DFT results

crystal & space group & functional & result \\
\hline
Ba$_{2}$O$_{15}$P$_{5}$Rb & Pc & PBE0 & volume of the unit cell 710.7 Å³; number of formula units Z 2 \\
lithium scandate (LiScO$_{2}$) & I4$_{1}$/amd & r2SCAN meta-GGA & volume of the unit cell 161.8 Å³; number of atoms in the cell 16 \\
cubic rubidium selenide & - & DFT (PBEsol) & volume of the unit cell (12 atoms) 500.6 Å³ \\
B$_{2}$Ga$_{2}$NSr & I4/mmm & SevenNet-0 (machine-learned potential) & volume of the unit cell 167.7 Å³; number of formula units Z 2; volume per atom 13.98 Å³ \\
La4RhSi & C2/c & r2SCAN meta-GGA & volume of the unit cell (Z = 4) 696.7 Å³ \\
Al$_{4}$BInN$_{6}$ & Cm & DFT (PBEsol) & volume of the unit cell (24 atoms) 248.7 Å³ \\
C$_{40}$Si$_{39}$Ti & Cm & HSE06 hybrid DFT & volume of the unit cell 1654 Å³; number of atoms in the cell 160 \\
InO$_{7}$ScSi$_{2}$ & C2 & SevenNet-l3i5 (machine-learned potential) & volume of the unit cell 267.1 Å³; number of atoms in the cell 22 \\